Computed values

Compound  Symmetry  Method  Result
Bi2Rb3Cl9  P321  r²SCAN+rVV10  in-plane (ab) hole effective mass 2.9 m_e; effective hole mass along the crystallographic c axis 0.65 m_e
TmAl  Pbcm  DFT-r2SCAN  ωp (E ∥ a) 1.9 eV; ωp (E ∥ b) 2.2 eV; ωp (E ∥ c) 3.1 eV